First-principles data

formula, symmetry, theory, remark, result
PrNi5, P6/mmm, GGA-PBEsol, -, unit cell volume 78.89 Å³; number of formula units Z 1; volume per atom 13.15 Å³
Cu2O4Pt, No. 12, r2SCAN+U, -, unit cell volume 157.9 Å³; number of formula units Z 2
InNaO2, No. 122, SCAN+rVV10, doubtful: it relaxed to a cell whose proportions differ from the given one's by over 8%, cell volume V 236.3 Å³; number of atoms in the cell 16
In2Au2Sn, P3m1, GGA-PBEsol, -, volume of the conventional unit cell (5 atoms) 118.9 Å³; volume per atom 23.77 Å³
Ca3Rh7B2, R-3m, r²SCAN, -, unit cell volume (hexagonal axes) 560.2 Å³; number of formula units Z 3
PPdSr, No. 109, PET-OMAD-S (machine-learned potential), -, cell volume V 253.6 Å³; number of atoms in the cell 12
Pd3Zn, P63/mmc, LDA, -, cell volume (Z = 2) 110.6 Å³
BaBiCa, No. 139, GGA-PBEsol, -, cell volume V 432.7 Å³; number of formula units Z 4
Cd4S4TeZn, No. 44, Stillinger-Weber (force field), -, cell volume V 505.8 Å³; number of formula units Z 2
C6Ge3Sn, No. 119, GFN1-xTB (tight binding), -, unit cell volume 225.0 Å³; number of formula units Z 2
Ca3N6Pu2U, No. 12, r²SCAN, -, unit cell volume 365.0 Å³; number of formula units Z 2
Ir2RuSi2, No. 164, MACE-MPA-0 (machine-learned potential), -, unit-cell volume (Z = 1) 72.05 Å³
AlGa2N4Sc, No. 6, GGA-PBE, -, cell volume V 97.42 Å³; number of formula units Z 1
Al2SiTi, No. 119, PBEsol+SOC, -, cell volume V 116.4 Å³; number of formula units Z 2
B1 FLi, -, PBE+D3(BJ), -, cell volume 64.44 Å³; number of atoms in the cell 8; volume per atom 8.055 Å³
N6TaTi2V, No. 12, r²SCAN, -, unit cell volume (Z = 8) 1037 Å³